## monoclinic ScAgSSe (No. 8), (010) in-plane biaxial strain of -3%
PBEsol results
softest optical mode frequency at q = 0 (negative if unstable): 60.92 cm-1

## Ag8SF6 (R-3), +1.5% biaxial strain in the (10-10) plane, other dimensions held
PBEsol results
softest optical mode frequency at q = 0 (negative if unstable): 33.21 cm-1

## tetragonal CdAl2Te4 (No. 125)
MACE-MPA-0 (machine-learned potential) results
softest optical mode frequency at q = 0 (negative if unstable): -62.08 cm-1

## η-AuSn4 (No. 68), uniaxial strain ∥ [100]: +3%
PBEsol results
softest optical mode frequency at q = 0 (negative if unstable): 27.95 cm-1

## tetragonal MoIr (No. 123)
LDA results
softest optical mode frequency at q = 0 (negative if unstable): 144.1 cm-1

## trigonal SrPbCu2P2 (No. 164)
r²SCAN results
softest optical mode frequency at q = 0 (negative if unstable): 50.91 cm-1

## Mn4InAl (Cmmm)
HSE06 results
remark: doubtful: it relaxed to a cell whose proportions differ from the given one's by over 8%
softest optical mode frequency at q = 0 (negative if unstable): -228.9 cm-1

## hexagonal YHBrI (No. 186), uniaxial strain ∥ [0001]: +1%
PET-OMAD-S+D3(BJ) (machine-learned potential) results
softest optical mode frequency at q = 0 (negative if unstable): 21.44 cm-1

## Ge2BiInTe5 (Cm)
r²SCAN results
softest optical mode frequency at q = 0 (negative if unstable): -63.78 cm-1

## tetragonal HfIn2Ga (No. 119), in the HfIn2Al lattice
PET-OMat-S (machine-learned potential) results
softest optical mode frequency at q = 0 (negative if unstable): 62.65 cm-1

## VPd5 (Cmmm)
HSE06 results
softest optical mode frequency at q = 0 (negative if unstable): 112.8 cm-1

## cubic Ca6Sn2O (No. 225)
HSE06 results
softest optical mode frequency at q = 0 (negative if unstable): 41.56 cm-1

## Nb7Ir (I4/mmm), on the lattice of V7Ir
PET-OMat-S (machine-learned potential) results
softest optical mode frequency at q = 0 (negative if unstable): 180.2 cm-1

## Mg2AgInSe4 (I-42m)
r²SCAN results
softest optical mode frequency at q = 0 (negative if unstable): 46.50 cm-1
average lattice thermal conductivity at 300 K: 2.457 W/mK
lattice contribution to the thermal conductivity normal to the c axis at 300 K: 2.570 W/mK
lattice contribution to the c-axis thermal conductivity at 300 K: 2.230 W/mK
Tr(κ_L)/3 at 300 K with zero isotopic mass variance: 2.489 W/mK

## Cd2ZnS2Te (I-4m2)
HSE06 results
softest optical mode frequency at q = 0 (negative if unstable): 40.78 cm-1

## cubic ceria
r²SCAN results
softest optical mode frequency at q = 0 (negative if unstable): 270.9 cm-1
average lattice thermal conductivity at 300 K: 14.40 W/mK
Tr(κ_L)/3 at 300 K with zero isotopic mass variance: 14.42 W/mK
experiment: thermal conductivity = 12 W/(m K) (ceramic, 300 K)

## Cd5S2SeTe2 (I-4m2)
PET-OMat-S+D3(BJ) (machine-learned potential) results
softest optical mode frequency at q = 0 (negative if unstable): 27.08 cm-1
average lattice thermal conductivity at 300 K: 2.485 W/mK
lattice contribution to the thermal conductivity normal to the c axis at 300 K: 2.919 W/mK
Tr(κ_L)/3 at 300 K with zero isotopic mass variance: 2.514 W/mK

## cubic polonium dioxide (PoO2) (No. 225), (001) in-plane biaxial strain of +1%
SOGGA results
softest optical mode frequency at q = 0 (negative if unstable): 117.5 cm-1

## monoclinic PbCdSn2Se4 (No. 12)
PET-OMat-S (machine-learned potential) results
softest optical mode frequency at q = 0 (negative if unstable): 25.31 cm-1

## trigonal Hg2B (No. 164)
r²SCAN results
softest optical mode frequency at q = 0 (negative if unstable): -96.27 cm-1

## tetragonal Sr2Ca2Bi2S (No. 139)
PET-MAD-S 1.6 (machine-learned potential) results
softest optical mode frequency at q = 0 (negative if unstable): 51.82 cm-1

## PdAu2AgIn (P3m1)
HSE06 results
softest optical mode frequency at q = 0 (negative if unstable): 62.90 cm-1

## merenskyite (palladium ditelluride), uniaxial strain ∥ [0001]: -2.25%, transverse dimensions constant
AM05 results
softest optical mode frequency at q = 0 (negative if unstable): 80.52 cm-1

## monoclinic Ni2VPO7 (No. 8)
PBEsol results
softest optical mode frequency at q = 0 (negative if unstable): 131.1 cm-1

## monoclinic CsCl2 (No. 12)
PBEsol+D3(BJ) results
softest optical mode frequency at q = 0 (negative if unstable): 22.82 cm-1

## rhombohedral LiFe2IO6 (No. 146)
r²SCAN results
softest optical mode frequency at q = 0 (negative if unstable): 101.3 cm-1

## Li2PbI4 (C2/m)
PBEsol results
softest optical mode frequency at q = 0 (negative if unstable): 19.27 cm-1
mean clamped-ion dielectric constant: 4.817
long-wavelength refractive index n_∞ averaged over polarisation directions: 2.195

## CuAlSnSe4 (I-4)
MACE-MPA-0 (machine-learned potential) results
softest optical mode frequency at q = 0 (negative if unstable): 67.78 cm-1

## tetragonal Ta3Mo2 (No. 139)
r²SCAN results
softest optical mode frequency at q = 0 (negative if unstable): 60.25 cm-1

## orthorhombic Sc3AlGaN5 (No. 44)
PBEsol results
softest optical mode frequency at q = 0 (negative if unstable): 78.55 cm-1

## cubic mercury telluride (HgTe) (No. 216), (001) in-plane biaxial strain of -3%
r²SCAN results
softest optical mode frequency at q = 0 (negative if unstable): 102.3 cm-1

## hexagonal SrNiP (No. 187)
MACE-MPA-0 (machine-learned potential) results
softest optical mode frequency at q = 0 (negative if unstable): 116.5 cm-1